[PBEsol] cadmium oxide in Fm3̄m: unit-cell volume = 102.9 Å³, number of formula units Z = 4, volume per atom = 12.87 Å³
[r2SCAN] Sc3Mg5 in Im-3m: unit-cell volume = 369.4 Å³, number of atoms in the cell = 16
[EAM (force field)] NiAu3 in C2/m: unit-cell volume = 125.5 Å³, number of formula units Z = 2
[WC] Ni3Ag3Sn2 in P-4m2: unit-cell volume = 123.5 Å³, number of atoms in the cell = 8